DFT results

crystal, space group, functional, ΔE_f [eV atom⁻¹]
D022 Pd₃Nb, -, PET-OMat-S (machine-learned potential), -0.42
TiMgO₂, "P6₃/mmc, hexagonal", r²SCANh, -2.86
AlLa₂Ca, "Cmcm, orthorhombic", DFT (r2SCAN), -0.20
SnMgCa, "Pnma, orthorhombic", DFT-PBE, -0.56
Zn₃LiSbSe₂, "Imm2, orthorhombic", hybrid DFT (HSE06), -0.65
Ge₂SiC₃, "Cmc2₁, orthorhombic", DFT (r2SCAN), 0.15
Ga₅Pd, "I4/mcm, tetragonal", r²SCAN+rVV10, -0.23
TaTiN, "P3m1, trigonal", DFT (r2SCAN), -1.27